Calculated properties

Compound, Space group, Case, Functional, Result
K2HfCl6, P2_1/c, -, r2SCAN+rVV10, nearest-neighbour Hf–Cl distance 2.45 Å; nearest-neighbour K–Cl distance 3.13 Å
NaSrAs, P-62m, valence-band holes, r2SCAN with spin–orbit coupling, thermoelectric power at 300 K and a carrier density of 1e+18 cm⁻³ 435 μV/K; thermoelectric power at 300 K and a carrier density of 1e+19 cm⁻³ 244 μV/K; thermoelectric power at 300 K and a carrier density of 1e+20 cm⁻³ 96 μV/K; thermoelectric power at 300 K and a carrier density of 1e+21 cm⁻³ 62 μV/K